[DFT (r2SCAN)] YScSi2O7 (C2, monoclinic): constant-volume heat capacity (Cv, 50 K) = 20 J/(mol K), constant-volume heat capacity (Cv, 100 K) = 66 J/(mol K), constant-volume heat capacity (Cv, 200 K) = 140 J/(mol K), constant-volume heat capacity (Cv, 298 K) = 184 J/(mol K), constant-volume heat capacity (Cv, 600 K) = 241 J/(mol K), constant-volume heat capacity (Cv, 1000 K) = 261 J/(mol K)
[DFT (r2SCAN)] Sm2ReO5 (P4/n, tetragonal): constant-volume heat capacity (Cv, 50 K) = 30.4 J/(mol K), constant-volume heat capacity (Cv, 100 K) = 72.8 J/(mol K), constant-volume heat capacity (Cv, 200 K) = 129.6 J/(mol K), constant-volume heat capacity (Cv, 298 K) = 158.4 J/(mol K), constant-volume heat capacity (Cv, 600 K) = 187.2 J/(mol K), constant-volume heat capacity (Cv, 1000 K) = 195.2 J/(mol K)
[DFT (r2SCAN)] LiCrS2 (P-3m1, trigonal): constant-volume heat capacity (Cv, 50 K) = 8.8 J/(mol K), constant-volume heat capacity (Cv, 100 K) = 38.8 J/(mol K), constant-volume heat capacity (Cv, 200 K) = 75.2 J/(mol K), constant-volume heat capacity (Cv, 298 K) = 87.6 J/(mol K), constant-volume heat capacity (Cv, 600 K) = 96.4 J/(mol K), constant-volume heat capacity (Cv, 1000 K) = 98.4 J/(mol K)
[DFT (r2SCAN)] Cs2S2O3·H2O (C2/m, monoclinic): constant-volume heat capacity (Cv, 50 K) = 74 J/(mol K), constant-volume heat capacity (Cv, 100 K) = 111 J/(mol K), constant-volume heat capacity (Cv, 200 K) = 149 J/(mol K), constant-volume heat capacity (Cv, 298 K) = 173 J/(mol K), constant-volume heat capacity (Cv, 600 K) = 208 J/(mol K), constant-volume heat capacity (Cv, 1000 K) = 224 J/(mol K)
[r²SCAN+rVV10] (H3O)Nd(SO4)2 (P2_1/c, monoclinic): constant-volume heat capacity (Cv, 50 K) = 39 J/(mol K), constant-volume heat capacity (Cv, 100 K) = 98 J/(mol K), constant-volume heat capacity (Cv, 200 K) = 170 J/(mol K), constant-volume heat capacity (Cv, 298 K) = 216 J/(mol K), constant-volume heat capacity (Cv, 600 K) = 291 J/(mol K), constant-volume heat capacity (Cv, 1000 K) = 328 J/(mol K)
[DFT (r2SCAN)] half-Heusler TaPtGa: constant-volume heat capacity (Cv, 50 K) = 20.1 J/(mol K), constant-volume heat capacity (Cv, 100 K) = 48.9 J/(mol K), constant-volume heat capacity (Cv, 200 K) = 66.6 J/(mol K), constant-volume heat capacity (Cv, 298 K) = 71.1 J/(mol K), constant-volume heat capacity (Cv, 600 K) = 73.8 J/(mol K), constant-volume heat capacity (Cv, 1000 K) = 74.4 J/(mol K)
[r²SCAN+rVV10] ordered Mg0.5Cd0.5Te (Pmc2_1, orthorhombic): constant-volume heat capacity (Cv, 50 K) = 22.8 J/(mol K), constant-volume heat capacity (Cv, 100 K) = 36.4 J/(mol K), constant-volume heat capacity (Cv, 200 K) = 45.4 J/(mol K), constant-volume heat capacity (Cv, 298 K) = 47.8 J/(mol K), constant-volume heat capacity (Cv, 600 K) = 49.4 J/(mol K), constant-volume heat capacity (Cv, 1000 K) = 49.6 J/(mol K)
[DFT (r2SCAN)] Ti2Ni2GaBi (I-42d): constant-volume heat capacity (Cv, 50 K) = 30.0 J/(mol K), constant-volume heat capacity (Cv, 100 K) = 82.8 J/(mol K), constant-volume heat capacity (Cv, 200 K) = 126.6 J/(mol K), constant-volume heat capacity (Cv, 298 K) = 138.6 J/(mol K), constant-volume heat capacity (Cv, 600 K) = 147.0 J/(mol K), constant-volume heat capacity (Cv, 1000 K) = 148.8 J/(mol K)
[DFT (r2SCAN)] orthorhombic perovskite CuSeO3: constant-volume heat capacity (Cv, 50 K) = 17.0 J/(mol K), constant-volume heat capacity (Cv, 100 K) = 43.5 J/(mol K), constant-volume heat capacity (Cv, 200 K) = 77.5 J/(mol K), constant-volume heat capacity (Cv, 298 K) = 96.0 J/(mol K), constant-volume heat capacity (Cv, 600 K) = 115.5 J/(mol K), constant-volume heat capacity (Cv, 1000 K) = 121.0 J/(mol K) [expt.: CuSeO3 (orthorhombic, Pbca): heat capacity 97.8 J/(mol K) (298 K)]
[DFT (r2SCAN)] Pt7Cu (Fm-3m, cubic): constant-volume heat capacity (Cv, 50 K) = 82.4 J/(mol K), constant-volume heat capacity (Cv, 100 K) = 152.0 J/(mol K), constant-volume heat capacity (Cv, 200 K) = 185.6 J/(mol K), constant-volume heat capacity (Cv, 298 K) = 192.8 J/(mol K), constant-volume heat capacity (Cv, 600 K) = 197.6 J/(mol K), constant-volume heat capacity (Cv, 1000 K) = 199.2 J/(mol K)
[DFT (r2SCAN)] TbRh2Ge2 (I4/mmm, tetragonal): constant-volume heat capacity (Cv, 50 K) = 37.5 J/(mol K), constant-volume heat capacity (Cv, 100 K) = 80.0 J/(mol K), constant-volume heat capacity (Cv, 200 K) = 109.5 J/(mol K), constant-volume heat capacity (Cv, 298 K) = 117.5 J/(mol K), constant-volume heat capacity (Cv, 600 K) = 123.0 J/(mol K), constant-volume heat capacity (Cv, 1000 K) = 124.0 J/(mol K)
[r²SCAN+rVV10] K2ZnTe2 (Ibam, orthorhombic): constant-volume heat capacity (Cv, 50 K) = 65.5 J/(mol K), constant-volume heat capacity (Cv, 100 K) = 102.5 J/(mol K), constant-volume heat capacity (Cv, 200 K) = 118.5 J/(mol K), constant-volume heat capacity (Cv, 298 K) = 122.0 J/(mol K), constant-volume heat capacity (Cv, 600 K) = 124.0 J/(mol K), constant-volume heat capacity (Cv, 1000 K) = 124.5 J/(mol K)